With r2SCAN+rVV10, we obtain for Mg3Ag2 (space group I4/mmm) an a-axis plasma frequency of 7.68 eV, a b-axis plasma frequency of 7.68 eV, an ωp,c of 7.74 eV and a free-carrier plasma frequency along the direction where it is highest of 7.74 eV.